First-principles data

Rb2PrSbSe4 (space group P21/m) | r2SCAN+rVV10 | unit cell volume: 509.9 Å³ | number of formula units Z: 2